DFT results

Pd6InGa in P4/mmm by r²SCAN => interband imaginary permittivity ε″ at 3 eV 12, interband imaginary permittivity ε″ at 5 eV 5.5